## Hf₀.₅₁Zr₀.₄Sr₀.₀₉O₁.₉₁ glass
r2SCAN+rVV10 results
remark: a learned potential made the glass
mean Z*_Hf: 4.94 e
mean Z*_O: -2.51 e
mean Z*_Sr: 2.66 e
mean Z*_Zr: 5.06 e

## scandium disilicide (C2/m)
r2SCAN meta-GGA results
imaginary part of the interband dielectric function at 3 eV: 14
imaginary part of the interband dielectric function at 5 eV: 12

## SnHgLi₂Se₄ (Pc)
HSE06 hybrid DFT results
computed VBM–CBM gap: 2.18 eV
expt.: SnHgLi2Se4 (Pmn21): band gap 1.93 eV (single crystal)

## BiPbCsI₆ (P312)
r2SCAN shifted to the HSE06 gap with spin–orbit coupling results
ordinary index no at 589 nm (E ⊥ c): 2.67
c-axis refractive index at 589 nm: 2.55

## ZnCu₃Sr₃ (Cmcm)
r2SCAN meta-GGA results
reflectance at 450 nm: 59 %
reflectance at 550 nm: 68 %
reflectance at 633 nm: 68 %
reflectance at 650 nm: 69 %

## Mg4RhPd2Au (R-3m), -1% uniaxial strain along [0001]
PET-MAD-S 1.6 (machine-learned potential) results
wavenumber of the lowest-lying optical phonon at the Brillouin zone centre (negative if imaginary): 75.19 cm⁻¹

## molybdic anhydride (Cmcm)
r2SCAN meta-GGA results
Froehlich coupling parameter of the electron polaron: 1.91
binding energy of the electron polaron: 147 meV
average LO phonon energy: 77 meV

## TaSbO₄ (Pnna), XPS O 1s signal
HSE06 hybrid DFT results
core-level-to-VBM binding energy difference: 527.38 eV

## ScSb₂Se₂S₂Br (C2/m)
r2SCAN meta-GGA results
hole effective mass (harmonic mean over directions): 0.477 m₀
maximum zone-centre phonon frequency ω_max of the modelled cell: 293.4 cm⁻¹
energy relative to the composition-weighted average of ScSb₂S₄Br and ScSb₂Se₄Br in their C2/m forms: -15.55 meV atom⁻¹

## Fm-3m Yb(110) on F-43m ZnS(110)
r2SCAN+rVV10 results
minimum distance across the interface d_min: 2.69 Å
interfacial dipole: -1.51 eV

## SnInZnMg (P3m1)
HSE06 hybrid DFT results
wavenumber of the lowest-lying optical phonon at the Brillouin zone centre (negative if imaginary): 69.71 cm⁻¹

## silver orthovanadate (P4̄3m)
HSE06 hybrid DFT results
computed smallest valence-to-conduction band gap at the same k-point: 2.684 eV

## AuLaBaTeSe₂ (Cmcm), K substituting for Ba (K_Ba)
HSE06 hybrid DFT results
(0/-) defect level above the top of the valence band: 0.03 eV
(0/-) defect level below the bottom of the conduction band: 1.74 eV

## ScY₃O₆ (R3̄)
r2SCAN+rVV10 results
calculated density: 4.84 g/cm^3
decomposition energy (negative if stable): -5 meV atom⁻¹
cohesive energy per atom: 7.36 eV per atom

## In₀.₁₈Te₀.₇Se₀.₁₂ glass
r2SCAN+rVV10 results
remark: a learned potential made the glass; this method failed its lab check; its conductivities tend to be low
thermal conductivity (Allen-Feldman, 600 K): 0.143 W m-1 K-1

## Fe₃B₂O₆ (Pnnm)
r2SCAN+U results
closest B–O contact distance: 1.37 Å
closest Fe–O contact distance: 2.05 Å

## Na2AgAlP2 (Ibam)
r2SCAN meta-GGA results
average volume of sodium atoms by Bader partitioning: 9.9 Å3
average volume of silver atoms by Bader partitioning: 20.2 Å3
average volume of aluminum atoms by Bader partitioning: 6.0 Å3
average volume of phosphorus atoms by Bader partitioning: 35.8 Å3

## Zn₃HgTeSe₃ (Pm)
HSE06 hybrid DFT results
avg. NN distance at the Hg site (4 neighbors): 2.689 Å

## Na₂Zn₃Se₄O₁₂ (C2/c)
r2SCAN+D3 results
formation energy: -1.33 eV per atom

## vanadium diantimonide (I4/mcm), (110) in-plane biaxial strain of -2%
r2SCAN meta-GGA results
wavenumber of the lowest-lying optical phonon at the Brillouin zone centre (negative if imaginary): 115.2 cm⁻¹

## beryllium selenide (P4₂/mnm), electron carriers
r2SCAN with spin–orbit coupling results
Seebeck coefficient α for a doping density of 1e+18/cm³ at 300 K: -451 μV K⁻¹
Seebeck coefficient α for a doping density of 1e+19/cm³ at 300 K: -257 μV K⁻¹
Seebeck coefficient α for a doping density of 1e+20/cm³ at 300 K: -94 μV K⁻¹
Seebeck coefficient α for a doping density of 1e+21/cm³ at 300 K: -30 μV K⁻¹

## Mo₅Li₁₂O₁₇ (P1̄)
HSE06 hybrid DFT results
largest absolute integrated magnetization in any Mo atomic sphere: 0.93 μ_B

## TmCo2B2C (I4/mmm)
r2SCAN meta-GGA results
B quadrupolar coupling constant CQ (absolute value): 1.12 MHz
maximum boron nuclear quadrupole resonance (NQR) frequency: 0.559 MHz
EFG tensor eigenvalue Vzz for C: -1.39 ×10²¹ V/m²
C quadrupolar asymmetry parameter ηQ: 0.00

## SnPaAc₂N₅ (Cmc2₁)
r2SCAN meta-GGA results
volume per atom: 16.7 Å^3/atom

## AuScBaS₃ (Cmcm), neutral S interstitial (Sᵢ), supercell of 36 atoms
DFT (PBEsol) results
maximum displacement of a host atom from its unrelaxed position: 0.612 Å

## C₉H₁₇NO₂ (P1̄)
r2SCAN+rVV10 results
average volume of carbon atoms by Bader partitioning: 7.4 Å3
average volume of hydrogen atoms by Bader partitioning: 5.5 Å3
average volume of oxygen atoms by Bader partitioning: 17.1 Å3
average volume of nitrogen atoms by Bader partitioning: 12.6 Å3

## AlPd₂Ba (P6₃/mmc)
r2SCAN meta-GGA results
mean net atomic charge of Ba from Bader analysis: 1.25 e
mean net atomic charge of Pd from Bader analysis: -1.32 e
mean net atomic charge of Al from Bader analysis: 1.40 e

## Pt₆Pd₂La₂Sb (Amm2)
r2SCAN meta-GGA results
modulus of rigidity (G): 37.7 GPa
elastic modulus (E): 104 GPa
Poisson's ratio (μ): 0.38
calculated density: 13.5 g/cm^3
bulk modulus: 141 GPa
universal elastic anisotropy (AU): 1.5

## Sn₉TiO₂₀(111̄) surface (C2/m), top layer 5 O, then TiSn₄, from the bulk band edges
r2SCAN meta-GGA results
surface ionisation energy: 8.22 eV

## Sc₅PTe₅ (C2/m)
r2SCAN+rVV10 results
resistivity–mean free path product along the worst axis: 34.5 ×10⁻¹⁶ Ω m²

## Ga₈CuMg₂ (P4/mmm)
r2SCAN meta-GGA results
Drude plasma energy ħΩ_p: 8.14 eV
root-mean-square Fermi velocity: 11.4 ×10⁵ m/s
ρλ: 8.91 ×10⁻¹⁶ Ω m²
lowest Drude plasma frequency: 7.57 eV
largest intraband plasma frequency: 8.40 eV
resistivity scaling figure of merit ρλ for the best axis: 8.54 ×10⁻¹⁶ Ω m²

## Sc2TiRh5Si2 (P4/mbm)
r2SCAN meta-GGA results
C_abs/V of a small sphere in water (400–700 nm): 12 μm²/μm³
C_abs/V of a small sphere in water (700–1350 nm): 4.9 μm²/μm³